First-principles data

Task: estimate the r²SCAN+U and HSE06 result for Co₂AsO₄Cl in P2₁/m.
Answer: static dielectric constant 7.2

Task: estimate the r²SCAN and HSE06 result for CmCl₃ in P6₃/m.
Answer: static dielectric constant 9.5

Q: What does r2SCAN give for scandium titanium oxide (Sc₄Ti₃O₁₂) in P1?
A: The static dielectric constant is 30.1.

Task: estimate the PBEsol result for KO₃I in P2₁/m.
Answer: static dielectric constant 7.1
When it is measured, the static permittivity is 16.9 (monoclinic, at 2 MHz).

Q: What does r2SCAN give for GaSbO₄ in I4₁md?
A: The static dielectric constant is 11.9.

Q: What does r2SCAN give for orthorhombic CrAg₂O₄?
A: The static dielectric constant is 11.6.

Task: estimate the r²SCAN+U and HSE06 result for NaTiP2O7 in P21/c.
Answer: static dielectric constant 8.7

Task: estimate the r2SCAN result for CaTe₂O₅ in P2₁/c.
Answer: static dielectric constant 12.6
Experimentally, CaTe2O5 (phase not stated) has a static permittivity of 19.3 (ceramic, at 10 GHz).